MgAgP in F-43m / r2SCAN meta-GGA / mean optical dielectric constant 11.85
GeTe in Pnma / r2SCAN meta-GGA / mean optical dielectric constant 17.80 / isotropic average of the static dielectric tensor 23.6 / average polar optical phonon energy ħω_po 21 meV / average phonon energy 14 meV; vs observed: GeTe (R3m): electronic permittivity 35 (2e+20 carriers per cm³)
Ag2SnF6 in P42/mnm / r2SCAN meta-GGA / mean optical dielectric constant 2.47
MgPt3O6 in Cmmm / r2SCAN meta-GGA / mean optical dielectric constant 10.27
ErPtSb in F-43m / r2SCAN meta-GGA / mean optical dielectric constant 18.35